Computed values

monoclinic SnPt2MoSe8 [P2/m]; r²SCAN+rVV10; volume of the unit cell: 271.9 Å³; number of formula units Z: 1